Computed values

## monoclinic AlInO in Pm
DFT-r2SCAN results
conventional cell volume: 1254 Å³
number of atoms in the cell: 78

## orthorhombic PdRu5Ge2Si in Amm2
DFT-PBE results
volume of the conventional unit cell (Z = 2): 263.0 Å³